Simulation summary

formula	space group	system	theory	remark	result	observed
tetragonal RbKTl₂I₈	I4̄	-	r2SCAN+rVV10	-	E_above_hull 47 meV atom⁻¹; E_coh 2.29 eV atom⁻¹; mass per unit volume 4.78 g/cm3; formation energy with SOC -0.778 eV atom⁻¹	-
trigonal CdZnTe₂	P3m1	neutral Te(Zn), 36-atom cell, from the pure elements	DFT (r2SCAN)	-	formation energy E_f 2.69 eV	-
film of trigonal SrZn₂P₂(0001) on orthorhombic RuGa₂(001)	-	-	r2SCAN+rVV10	-	separation work 1.45 J m⁻²; closest atomic contact across the interface 2.48 angstrom; potential step due to the interface dipole -0.18 eV	-
cubic MnNiCuZn	F4̄3m	-	DFT (r2SCAN)	-	free-carrier plasma frequency 7.27 eV; rms electron group velocity at E_F 7.15 ×10⁵ m/s; interconnect figure of merit ρλ 7.31 ×10⁻¹⁶ Ω m²; transport spin polarization 45 %	-
film of Ti₂Ga₃ on ZnTe(001)	-	-	DFT (r2SCAN)	-	specific interfacial energy 0.92 J m⁻²	-
orthorhombic In₂SnSiP₄	Fmm2	at 600 K	DFT (r2SCAN)	metallic, and in good metals electrons carry most of the heat; the lattice part leaves out scattering by electrons, so may be too high	intragrain lattice thermal conductivity along a for a grain size of 100 nm 2.4 W/mK; intragrain lattice thermal conductivity along b for a grain size of 100 nm 2.3 W/mK; grain-interior phonon thermal conductivity parallel to c at 100 nm grain size 1.9 W/mK	-
hexagonal Hf₄SnC₂As	P6̄m2	-	MACE-MPA-0 (machine-learned potential)	-	lowest q = 0 optical phonon frequency ν_opt (minus sign if imaginary) 59.03 cm⁻¹	-
alpha-ZnSO₄	-	holes	r2SCAN + SOC	-	Seebeck coefficient at 900 K and a carrier concentration of 1e+18 cm⁻³ 807 μV/K; Seebeck coefficient at 900 K and a carrier concentration of 1e+19 cm⁻³ 608 μV/K; Seebeck coefficient at 900 K and a carrier concentration of 1e+20 cm⁻³ 410 μV/K; Seebeck coefficient at 900 K and a carrier concentration of 1e+21 cm⁻³ 212 μV/K	-
SrScAl4	F-43m	-	DFT (r2SCAN)	-	CIELAB lightness 83; colour parameter a* -2; CIE b* 3; chroma in the CIE L*a*b* colour space 3	-
tetragonal Tl₅S₂I	I4/mcm	-	r2SCAN+rVV10	-	E_above_hull 18 meV atom⁻¹; E_coh 2.90 eV atom⁻¹; mass per unit volume 8.25 g/cm3; formation energy with SOC -0.400 eV atom⁻¹	-
monoclinic Hg₃SnTe₂Cl₆	C2/m	-	r2SCAN+rVV10	-	energy offset between the first and second valence bands 0.03 eV	-
rhombohedral FeRh₄Si₂ (011̄2)	R3̄m	a half-occupied layer of Fe termination above 2 Rh	DFT (r2SCAN)	-	m_loc of the uppermost Fe sites 3.34 Bohr magnetons; m_loc of the uppermost Rh sites 0.35 Bohr magnetons	-
tetragonal CaY₄	I4/m	-	PET-OMAD-S (machine-learned potential)	-	bulk modulus B 32 GPa	-
orthorhombic LaYTi₂O₆	Pmc2₁	-	r2SCAN+U	-	formation enthalpy -3.57 eV atom⁻¹	-
orthorhombic KAuNpS₃	Cmcm	-	r2SCAN+rVV10	-	calculated direct band gap 0.95 eV; calculated E_g (with SOC) 0.82 eV	-
tetragonal AgInGeSe₄	I4̄	-	r2SCAN+rVV10	-	Se c-axis RMS displacement at 298 K 0.119 angstrom; u_rms of Se perpendicular to c at 298 K 0.114 angstrom	-
monoclinic Cd₂Hg₃Se₂TeS₂	Pm	at 3 GPa	DFT (r2SCAN)	-	maximum first-shell bond length around tellurium 2.851 angstrom; ΔV/V_0 -6.043 %	-
rhombohedral CrI₃	-	-	r2SCAN+U+rVV10	-	E_above_hull 0.0 meV atom⁻¹; mass per unit volume 5.23 g/cm3; formation energy with SOC -0.554 eV atom⁻¹	formation enthalpy -205 kJ/mol (trigonal); CrI3 (hexagonal): density 5.32 g/cm³
cubic Hf3N4	I-43d	interstitial Hf	hybrid DFT (HSE06)	-	(+4/+2) charge transition level above the VBM 0.88 eV; (+4/+2) charge transition level below the CBM 1.07 eV; (+2/+1) charge transition level above the VBM 1.87 eV; (+2/+1) charge transition level below the CBM 0.08 eV	-
hexagonal La₂Ga₃Al₃	P6̄m2	-	DFT (r2SCAN)	-	ħω_p (intraband, unscreened) 3.58 eV; lowest of the three principal unscreened plasma energies 2.64 eV; energy of the lowest plasmon mode 13.38 eV; localized surface plasmon resonance quality factor −ε_1/ε_2 at 633 nm 0.31; α_s (opaque sample) 38 %; daylight transmittance of a 10 nm film 18 %	-
orthorhombic Na₃NO₄	Pbca	-	r2SCAN shifted to the HSE06 gap	-	long-wavelength index of refraction 1.53; optical dielectric constant 2.34; RI at 589 nm 1.54; double refraction at long wavelengths 0.003; optical anisotropy Δn (589 nm) 0.003; Abbe value 63	-
AlGeSe3	P-31m	at 600 K	r2SCAN+rVV10	-	size of cubic forces relative to harmonic forces in per cent for classical thermal motion 23; percent of heat-carrying phonon scattering due to four-phonon processes 6; wave-like tunneling share of κ_L in percent 7	-
cubic Sm₃TlC (111)	Pm3̄m	Sm₃Tl termination above C	DFT (r2SCAN)	-	work function 3.53 eV	-
Zr4GaSnN2	P-6m2	119Sn Mössbauer spectrum	DFT (r2SCAN)	-	Sn isomer shift relative to CaSnO₃ or SnO₂ 2.01 mm/s; quadrupole splitting ΔE_Q of Sn 2.30 mm/s; main component V_zz of the EFG tensor at Sn -27.7 ×10²¹ V/m²; Sn quadrupolar asymmetry parameter η_Q 0.00	-